First-principles data

Calculations on CsCaCuC4 (I-4m2) with r2SCAN meta-GGA yield a formation energy from the elements of 0.27 eV atom⁻¹.
Calculations on Sm2Bi2Si3O12 (I2_13) with r2SCAN meta-GGA (remark: without LO-TO splitting) yield a top zone-centre optical mode of 986 cm⁻¹.
Calculations on ordered Sc0.5Al0.5N (R-3m) (-1.6% (0001) biaxial strain) with DFT (PBEsol) yield an electron effective mass of 0.34 m0.
Calculations on zinc-blende Sn0.5Ge0.5 (+3% (001) biaxial strain) with GFN1-xTB (tight binding) yield an E_strain of 10.59 meV per atom and a ⟨σ_∥⟩ (tension positive) of 1.966 GPa.
With r2SCAN+U, we obtain for Al2VO4(AsO4) (C2) a formation energy from the elements of -2.50 eV atom⁻¹.
Calculations on LiTiVO4 (Pmc2_1) with r2SCAN meta-GGA yield a ρ_calc of 4.00 g/cm3 and a cohesive energy of the solid of 6.06 eV atom⁻¹.
Calculations on Li5NiCuSi2 (P3m1) with r2SCAN meta-GGA yield an energy relative to competing phases of 38 meV per atom and a N(E_F) of 0.43 per eV per atom.
Calculations on ordered Ge0.25Si0.75 (P3m1) (-3% (0001) biaxial strain) with PET-OMat-S (machine-learned potential) yield a volume per atom of 20.1 Å^3/atom.